Computed values

ErMnGa (Pnma) by r2SCAN meta-GGA → unit cell volume (12 atoms) 238.1 Å³
Ta₅Co (P4/mmm, No. 123) by DFT (PBEsol) → cell volume 98.21 Å³, number of atoms in the cell 6
Li4PH (I41/a) by PET-MAD-S 1.6 (machine-learned potential) → unit cell volume 350.6 Å³, number of atoms in the cell 24, volume per atom 14.61 Å³
pyrochlore Lu2V2O7 (Fd-3m) by r2SCANh → unit cell volume (88 atoms) 964.5 Å³, volume per atom 10.96 Å³
CoP3 (Im-3) by optB86b-vdW → cell volume V 457.3 Å³, number of atoms in the cell 32
montroydite (mercury oxide) by PBE+D3 → conventional cell volume (Z = 4) 142.1 Å³
TiMnCo₂ (P4/mmm, No. 123) by r2SCAN meta-GGA (remark: doubtful) → unit-cell volume (4 atoms) 50.00 Å³, volume per atom 12.50 Å³
Li₂Mg (Cmcm, No. 63) by HSE06 hybrid DFT → volume of the unit cell (12 atoms) 248.2 Å³